Simulation summary

crystal & space group & method & result \\
\hline
Cr3IrN & Pm-3m & r2SCAN meta-GGA & conventional cell volume 58.55 Å³; number of formula units Z 1; volume per atom 11.71 Å³ \\
RbNaTiO$_{3}$ & Cmcm & MACE-MPA-0 (machine-learned potential) & volume of the unit cell (24 atoms) 373.1 Å³ \\